DFT results

| compound | symmetry | functional | maximum Pockels coefficient r_max [pm/V] | max. electro-optic FOM (n³r) [pm/V] | largest n³r divided by the dielectric constant along the field [pm/V] |
|---|---|---|---|---|---|
| rhombohedral MgZrO3 | No. 161 | r²SCAN | 9.28 | 71.8 | 3.85 |
| rhombohedral LiNbO2 | No. 160 | r²SCAN | 1.59 | 53.5 | 2.99 |